r2SCAN+rVV10 predicts that Sb8Se3S9 in P-1 has a C11 of 92.3 GPa, a C12 of 26.7 GPa, a C13 of 17.3 GPa, a C22 of 46.4 GPa, a C23 of 14.2 GPa and a C33 of 34.1 GPa.

r2SCAN gives YIn(PO4)2 in I-4m2 a static dielectric constant κ of 9.

r2SCAN predicts that ZnAlON in Pmc21 has a magnetic moment per atom of 0.0 μB/atom.

r2SCAN shifted to the HSE06 gap gives Li4SrP2 in R-3m a calculated optical absorption onset relative to Eg of 1.07 eV, a threshold energy for direct absorption of 10 per micrometer of 2.82 eV, a direct optical absorption coefficient α at λ = 589 nm of 0.00 per μm and an ideal PCE at 0.5 μm absorber thickness (direct transitions only) of 4.9 %.

r2SCAN gives Ce2RhIr in P21/m a Ce 5d electron count per atom (filled states) of 2.4, a centre of gravity of the occupied Ce 5d states with respect to the Fermi energy of -2.60 eV, a Ce 4f electron count per atom (filled states) of 1.0, a centre of gravity of the occupied Ce 4f states with respect to the Fermi energy of -1.29 eV, a Rh 4d electron count per atom (filled states) of 8.2 and a centre of gravity of the occupied Rh 4d states with respect to the Fermi energy of -2.75 eV.

HISS gives the (001) facet of Tl2RuCl2Br4 in C2/m (11.7 Å slab) a largest local magnetic moment (spin contribution) of 1.620 Bohr magnetons.

GLLB-SC gives HfTiNb2O6N2 in P-1 a calculated GLLB-SC band gap of 3.75 eV.

HSE06+SOC predicts that p-type carriers in Ba2P2S6 in P21/c has a thermoelectric power at 300 K and a carrier density of 1e+18 cm⁻³ of 700 μV K⁻¹, a thermoelectric power at 300 K and a carrier density of 1e+19 cm⁻³ of 502 μV K⁻¹, a thermoelectric power at 300 K and a carrier density of 1e+20 cm⁻³ of 307 μV K⁻¹ and a thermoelectric power at 300 K and a carrier density of 1e+21 cm⁻³ of 127 μV K⁻¹.